Crystal; Symmetry; System; Functional; Remark; Mean dopant–neighbour distance over the 5 closest atoms [Å]
SrGe3; #139; Ga replacing Ge (Ga_{Ge}) (site 2 of 2), substituted fraction x = 1/24; r²SCAN; doubtful: the k-mesh, or the interpolation on it, may be too coarse; 2.725